Simulation summary

When CuAgS2C2O6F6 (R3) is calculated with SevenNet-0+D3(BJ) (machine-learned potential), the conventional cell volume (hexagonal axes) is 723.7 Å³ and the number of formula units Z is 3.

We ran HSE06 on rhombohedral ordered Hg0.25Cd0.75Te (R3m) and found that its conventional cell volume (hexagonal axes) is 848.1 Å³ and its number of atoms in the cell is 24.

When LaBeBO4 (I-4) is calculated with r²SCAN, the conventional cell volume is 150.9 Å³, the number of atoms in the cell is 14 and the volume per atom is 10.78 Å³.

We ran HSE06 on orthorhombic Pt2YZn3 (Imm2) and found that its conventional cell volume is 202.9 Å³ and its number of formula units Z is 2.

When MgSe (P3m1) is calculated with PET-MAD-S 1.6 (machine-learned potential), the conventional cell volume is 316.7 Å³ and the number of formula units Z is 6.

We ran SG4 on trigonal Al3Cu4Ni2Pt (P3m1) and found that its conventional cell volume is 137.3 Å³, its number of formula units Z is 1 and its volume per atom is 13.73 Å³.

When Pd13B2 (P-1) is calculated with r²SCAN, the conventional cell volume (Z = 1) is 211.5 Å³.

We ran GGA-PBEsol on RbCoF3 (Pm-3m) and found that its conventional cell volume (Z = 1) is 67.75 Å³ and its volume per atom is 13.55 Å³.

When hexagonal GaPtSc (P-62m) is calculated with BEEF-vdW, the conventional cell volume (Z = 3) is 159.8 Å³.

We ran r²SCAN on rhombohedral AlGa4NSb4 (R3m) and found that its conventional cell volume (hexagonal axes) is 766.5 Å³ and its number of formula units Z is 3.

We ran r²SCAN on Ag (silver) and found that its conventional cell volume (4 atoms) is 69.38 Å³.

We ran vdW-DF-C09 on rhombohedral ClH6IO2 (R3m) (remark: doubtful: it relaxed to a cell whose proportions differ from the given one's by over 8%) and found that its conventional cell volume (hexagonal axes) is 374.9 Å³ and its number of atoms in the cell is 30.

We ran MACE-MPA-0 (machine-learned potential) on orthorhombic Se2Ta3 (Aem2) and found that its conventional cell volume (40 atoms) is 913.9 Å³.

When tetragonal AlBN2 (P-4m2) is calculated with SCAN, the conventional cell volume (4 atoms) is 32.12 Å³ and the volume per atom is 8.030 Å³.

When orthorhombic In2STe (Ima2) is calculated with MACE-MPA-0 (machine-learned potential) (remark: doubtful: it relaxed to a cell whose proportions differ from the given one's by over 8%), the conventional cell volume is 514.9 Å³ and the number of formula units Z is 4.

When monoclinic Ca2MgO3 (P2/m) is calculated with r²SCAN, the conventional cell volume (60 atoms) is 789.0 Å³ and the volume per atom is 13.15 Å³.

We ran r²SCAN+rVV10 on tetragonal At2Cs (I4/mmm) and found that its conventional cell volume is 663.4 Å³, its number of formula units Z is 4 and its volume per atom is 55.28 Å³.

We ran GGA-PBEsol on tetragonal AuFePd6 (P4/mmm) and found that its conventional cell volume is 116.6 Å³ and its number of atoms in the cell is 8.

When B2 RuAl (Pm-3m) is calculated with PET-MAD (a learned potential that was trained on r²SCAN), at its own relaxed structure and not DFT's, the conventional cell volume (Z = 1) is 26.48 Å³.

When orthorhombic Mo5Ta3 (Fmmm) is calculated with HSEsol, the conventional cell volume (Z = 4) is 509.0 Å³.

We ran LAK on TaNbCN (R3m) and found that its conventional cell volume (hexagonal axes) is 137.5 Å³ and its number of formula units Z is 3.

When Ge5Sn (I-4m2) is calculated with r²SCAN, the conventional cell volume is 297.3 Å³, the number of formula units Z is 2 and the volume per atom is 24.78 Å³.

When monoclinic Al15BiSe8Si8 (C2) is calculated with r²SCANh, the conventional cell volume is 1517 Å³, the number of formula units Z is 2 and the volume per atom is 23.70 Å³.

When Cd3S2Te (P-3m1) is calculated with GGA-PBE, the conventional cell volume (6 atoms) is 139.7 Å³.